Calculated properties

formula & symmetry & case & functional & result \\
\hline
Ta$_3$NbW$_2$Ag$_2$ & Pmm2 & at 12 GPa & HSE & density of states within about 0.2 eV of the Fermi energy 0.678 states/eV per atom \\
Ag4Hg & Immm & - & HSE & density of states within about 0.2 eV of the Fermi energy 0.222 states/eV per atom \\
ScZr$_4$Tl & Cmmm & - & WC & density of states within about 0.2 eV of the Fermi energy 1.110 states/eV per atom \\
(11$\bar{2}$0) BaRh$_2$In surface & R$\bar{3}$m & 6.9 Å film & GGA-PBEsol & density of states within about 0.2 eV of the Fermi energy 0.677 states/eV per atom \\
Pt$_5$Au & P4/mmm & - & WC+SOC & density of states within about 0.2 eV of the Fermi energy 1.312 states/eV per atom \\
BaZn$_2$AlSn & I4mm & - & rMS-RPBEl & density of states within about 0.2 eV of the Fermi energy 0.339 states/eV per atom \\
W$_5$Sb$_4$ & I4/m & - & AM05 & density of states within about 0.2 eV of the Fermi energy 0.648 states/eV per atom \\
Nb$_3$Ru$_4$Ag & I4/mmm & - & optB88-vdW & density of states within about 0.2 eV of the Fermi energy 0.459 states/eV per atom \\
In$_2$B$_2$PSb$_3$ & P3m1 & - & rMS-RPBEl & density of states within about 0.2 eV of the Fermi energy 0.173 states/eV per atom \\
niobium gallium carbide (Nb$_2$GaC) & R3m & - & HSE & density of states within about 0.2 eV of the Fermi energy 0.324 states/eV per atom; mean Fermi speed 5.868 10⁵ m/s \\
TiCoZn & Cmcm & on the lattice of ZrCoZn & r²SCAN+rVV10 & density of states within about 0.2 eV of the Fermi energy 0.528 states/eV per atom \\
Ir4BSi & C2/m & - & GGA-PBEsol & density of states within about 0.2 eV of the Fermi energy 0.609 states/eV per atom \\
Ta$_2$Ti$_4$C$_3$ & P3m1 & - & GGA-PBEsol & density of states within about 0.2 eV of the Fermi energy 0.961 states/eV per atom \\
MnIrCoSn & F$\bar{4}$3m & - & WC & density of states within about 0.2 eV of the Fermi energy 0.270 states/eV per atom; mean Fermi speed 6.078 10⁵ m/s; spin polarization ratio near the Fermi energy 89.60 %; maximum spin magnetic moment on a single atom 3.405 Bohr magnetons \\
Co3Ni & I4/mmm & +2% uniaxial strain along [110], other dimensions held & GGA-PBEsol & density of states within about 0.2 eV of the Fermi energy 1.024 states/eV per atom; spin polarization ratio near the Fermi energy -72.03 %; maximum spin magnetic moment on a single atom 1.713 Bohr magnetons; energy difference ΔE with respect to the unstrained lattice 5.013 meV atom⁻¹; σ (uniaxial, tension positive) 7.965 GPa \\
LaCo$_2$Sn$_2$B & P4/mmm & on the lattice of LaCo2Ga2B & AM05 & density of states within about 0.2 eV of the Fermi energy 0.790 states/eV per atom; spin polarization ratio near the Fermi energy -49.42 %; maximum spin magnetic moment on a single atom 0.467 Bohr magnetons \\